Calculated properties

alpha-iron tetraphosphide (space group P21/c) / OFR2 / cell volume: 430.2 Å³ / number of atoms in the cell: 30
IrSn (space group C2/m) / PBE / cell volume (16 atoms): 311.2 Å³
Si3O4NF (space group Cm) / r2SCAN / cell volume: 235.8 Å³ / number of formula units Z: 2
TiNi7 (space group P-6m2) / EAM (force field) / cell volume: 93.21 Å³ / number of formula units Z: 1
Hg2STe (space group Cm) / Stillinger-Weber (force field) / cell volume: 464.4 Å³ / number of formula units Z: 4
MgHgTeSe (space group Cm) / LDA / cell volume: 476.7 Å³ / number of formula units Z: 4
tetragonal silver indium diselenide / HSE06 / cell volume (Z = 4): 452.2 Å³
ZrOTe (space group I-4m2) / SevenNet-0 (machine-learned potential) / cell volume: 277.9 Å³ / number of formula units Z: 4 / volume per atom: 23.16 Å³
Sm3Ni3Sb4 (space group I-43d) / r2SCAN / cell volume: 874.0 Å³ / number of atoms in the cell: 40 / volume per atom: 21.85 Å³
YAg (space group Cmcm) / optB88-vdW / cell volume (Z = 4): 197.9 Å³
MnCoNi (space group I4mm) / PBEsol (remark: doubtful) / cell volume (6 atoms): 60.80 Å³ / volume per atom: 10.13 Å³
PtNi (space group R-3m) / PBEsol / cell volume (hexagonal axes, Z = 3): 77.98 Å³
trinickel boride (space group I-4) / r2SCAN / cell volume: 289.5 Å³ / number of formula units Z: 8
cuprous chloride (space group P4/nmm) / PBE+D3(BJ) / cell volume: 72.76 Å³ / number of formula units Z: 2
Hf2SnS3Se3 (space group P3m1) / r2SCAN+rVV10 / cell volume (9 atoms): 215.7 Å³
Ti5Pb3 (space group P63/mcm) / SevenNet-0 (machine-learned potential) / cell volume: 324.3 Å³ / number of atoms in the cell: 16 / volume per atom: 20.27 Å³